Calculations on Fe9ZnGe2 (I4/mmm) with r²SCAN yield a ρ of 8.16 g/cc.
Calculations on rhombohedral ErOF (at 300 K) with r²SCAN yield a grain-interior phonon thermal conductivity parallel to a at 100 nm grain size of 5.2 W/m-K, an intragrain lattice thermal conductivity along b for a grain size of 100 nm of 5.2 W/m-K and a c-axis κph within one 100 nm crystallite of 3.4 W/m-K.